First-principles data

Calculations on B3 MgTe (+1.6% biaxial strain in the (001) plane, other dimensions held) with r2SCAN yield an energy relative to the unstrained structure of 4.218 meV/atom and a mean in-plane normal stress in the tension-positive convention of 1.220 GPa.
With r²SCAN+rVV10, we obtain for wolframite-type MgWO4 in No. 13 (+0.8% biaxial strain in the (001) plane) an energy relative to the unstrained structure of 1.153 meV/atom and a mean in-plane normal stress in the tension-positive convention of 2.112 GPa.
Calculations on TiCr2AlC2 in No. 194 (+2.25% shear strain between [11-20] and [0001]) with PET-OMat-S (machine-learned potential) yield an energy relative to the unstrained structure of 2.204 meV/atom and a shear stress τ of 2.879 GPa.
Calculations on In2Al2PAs3 in Cmm2 (-3% biaxial strain in the (001) plane) with PBEsol yield an energy relative to the unstrained structure of 14.06 meV/atom and a mean in-plane normal stress in the tension-positive convention of -3.090 GPa.
With mBEEF, we obtain for GaAlAsSb in No. 156 (-1.2% biaxial strain in the (0001) plane) an energy relative to the unstrained structure of 4.112 meV/atom and a mean in-plane normal stress in the tension-positive convention of -2.388 GPa.
With PET-OMat-S (machine-learned potential), we obtain for Mn4NiAl5 in P4/mmm (-2% biaxial strain in the (100) plane) an energy relative to the unstrained structure of 9.578 meV/atom and a mean in-plane normal stress in the tension-positive convention of -5.956 GPa.
With SevenNet-0 (machine-learned potential), we obtain for Sn5Pb3Si2 in No. 44 (-1.5% biaxial strain in the (010) plane) (remark: doubtful: it relaxed to a cell whose proportions differ from the given one's by over 8%) an energy relative to the unstrained structure of 2.085 meV/atom and a mean in-plane normal stress in the tension-positive convention of -0.634 GPa.
Calculations on ZnCdHg3S2Te3 in No. 6 (+0.5% biaxial strain in the (001) plane) with Stillinger-Weber (force field) yield an energy relative to the unstrained structure of 0.359 meV/atom and a mean in-plane normal stress in the tension-positive convention of 0.402 GPa.
With GFN1-xTB (tight binding), we obtain for Al7PAs6 in No. 160 (+2% biaxial strain in the (0001) plane) an energy relative to the unstrained structure of 6.862 meV/atom and a mean in-plane normal stress in the tension-positive convention of 2.464 GPa.
Calculations on Cs2PdH4 in No. 136 (+1.2% uniaxial strain along [001]) with optPBE-vdW yield an energy relative to the unstrained structure of 0.075 meV/atom and a uniaxial tensile stress (negative in compression) of 0.151 GPa.
With PET-OMat-S (machine-learned potential), we obtain for Mn5Co6Ge in No. 71 (-1% uniaxial strain along [001]) an energy relative to the unstrained structure of 0.975 meV/atom and a uniaxial tensile stress (negative in compression) of -2.640 GPa.
Calculations on Zn2SeTe in No. 115 (+0.5% uniaxial strain along [001]) with r2SCAN yield an energy relative to the unstrained structure of 0.104 meV/atom and a uniaxial tensile stress (negative in compression) of 0.233 GPa.
Calculations on In4As2NP in No. 8 (+1% uniaxial strain along [001]) with HSE06 yield an energy relative to the unstrained structure of 0.393 meV/atom and a uniaxial tensile stress (negative in compression) of 0.692 GPa.
With r2SCAN, we obtain for InGaNAs in No. 160 (-3% biaxial strain in the (0001) plane) an energy relative to the unstrained structure of 19.98 meV/atom and a mean in-plane normal stress in the tension-positive convention of -5.835 GPa.
Calculations on rock-salt YN in Fm-3m (-1.5% biaxial strain in the (111) plane) with WC yield an energy relative to the unstrained structure of 8.074 meV/atom and a mean in-plane normal stress in the tension-positive convention of -6.053 GPa.
With r2SCAN, we obtain for WMn2B4 in No. 71 (+1.5% biaxial strain in the (010) plane) (remark: doubtful) an energy relative to the unstrained structure of 7.257 meV/atom and a mean in-plane normal stress in the tension-positive convention of 8.856 GPa.
With PBEsol, we obtain for TaV7 in No. 139 (+4.5% shear strain between [001] and [100]) (remark: doubtful) an energy relative to the unstrained structure of 2.378 meV/atom.
Calculations on HgMoO4 in No. 15 (+2.4% uniaxial strain along [100]) with PET-OMat-S (machine-learned potential) yield an energy relative to the unstrained structure of 3.380 meV/atom and a uniaxial tensile stress (negative in compression) of 3.202 GPa.
Calculations on SrSb2SnO6 in No. 146 (+3% uniaxial strain along [0001]) with PBEsol yield an energy relative to the unstrained structure of 0.959 meV/atom and a uniaxial tensile stress (negative in compression) of 0.620 GPa.
With r²SCAN+D3(BJ), we obtain for Cu2SiO3 in No. 36 (-1.6% biaxial strain in the (100) plane) an energy relative to the unstrained structure of 2.943 meV/atom and a mean in-plane normal stress in the tension-positive convention of -2.027 GPa.
Calculations on 8H-ZnS (-2.4% biaxial strain in the (10-10) plane) with r2SCAN yield an energy relative to the unstrained structure of 10.11 meV/atom and a mean in-plane normal stress in the tension-positive convention of -3.493 GPa.
Calculations on Na5CuO2Te in No. 123 (+2.4% shear strain between [100] and [001]) with r2SCAN yield an energy relative to the unstrained structure of 0.374 meV/atom and a shear stress τ of 0.262 GPa.
Calculations on PtS in P42/m (-1.5% uniaxial strain along [110]) with r²SCAN+rVV10 yield an energy relative to the unstrained structure of 1.890 meV/atom and a uniaxial tensile stress (negative in compression) of -2.352 GPa.
Calculations on zinc-blende ZnO (+3% uniaxial strain along [001]) with PBEsol+D3 yield an energy relative to the unstrained structure of 1.526 meV/atom and a uniaxial tensile stress (negative in compression) of 1.503 GPa.
Calculations on Sc3AlN4 in No. 221 (+1.5% biaxial strain in the (001) plane) with r2SCAN yield an energy relative to the unstrained structure of 6.379 meV/atom and a mean in-plane normal stress in the tension-positive convention of 6.350 GPa.
Calculations on LaBi2O4Br in No. 123 (-1.6% uniaxial strain along [100]) with PBEsol yield an energy relative to the unstrained structure of 1.690 meV/atom and a uniaxial tensile stress (negative in compression) of -1.861 GPa.
With HSEsol, we obtain for Mg2La2Pd in No. 139 (+3% biaxial strain in the (001) plane) an energy relative to the unstrained structure of 7.609 meV/atom and a mean in-plane normal stress in the tension-positive convention of 1.680 GPa.
With HSE06, we obtain for CuAu-I-type PtMn (+2.25% uniaxial strain along [100], other dimensions held) an energy relative to the unstrained structure of 6.028 meV/atom and a uniaxial tensile stress (negative in compression) of 5.354 GPa.
With SevenNet-l3i5 (machine-learned potential), we obtain for ZnHgTe2 in P3m1 (+1.5% biaxial strain in the (11-20) plane) an energy relative to the unstrained structure of 2.845 meV/atom and a mean in-plane normal stress in the tension-positive convention of 0.919 GPa.
Calculations on NbP2 in C2/m (+3% biaxial strain in the (001) plane, other dimensions held) with WC yield an energy relative to the unstrained structure of 32.51 meV/atom and a mean in-plane normal stress in the tension-positive convention of 10.15 GPa.
Calculations on Nb7Cu in No. 139 (+3.6% shear strain between [001] and [100]) with GFN1-xTB (tight binding) yield an energy relative to the unstrained structure of 3.476 meV/atom and a shear stress τ of 1.726 GPa.
Calculations on Sr3Al2O6 in No. 139 (+1.6% biaxial strain in the (001) plane) with rigid-ion Morse (force field) yield an energy relative to the unstrained structure of 5.355 meV/atom and a mean in-plane normal stress in the tension-positive convention of 3.984 GPa.